DFT results

| formula | functional | remark | static relative permittivity εr |
|---|---|---|---|
| amorphous As17Ge11Si10Se62 | DFT (r2SCAN) | a learned potential made the glass | 7.594 |
| In₀.₆Si₀.₃Zn₀.₁O₁.₆ glass | DFT (r2SCAN) | a learned potential made the glass | 12.2 |
| Al₀.₄₄Si₀.₃₉Ge₀.₁₇O₁.₇₈ glass | DFT (r2SCAN) | a learned potential made the glass | 6.28 |
| Y₀.₂₉Hf₀.₂₈Al₀.₂₅La₀.₁₈O₁.₆₄ glass | DFT (r2SCAN) | a learned potential made the glass | 18.961 |
| As₁₃Ge₃₂Te₅₅ glass | DFT (r2SCAN) | a learned potential made the glass | 23.097 |
| Hf₀.₆₂La₀.₂₈Al₀.₁O₁.₈₁ glass | DFT (r2SCAN) | a learned potential made the glass | 20.7 |
| Ta₀.₈₇Al₀.₁₃O₂.₃₇ glass | DFT (r2SCAN) | a learned potential made the glass | 15.618 |
| amorphous Ta67Zn33 oxide | DFT (r2SCAN) | a learned potential made the glass | 17.528 |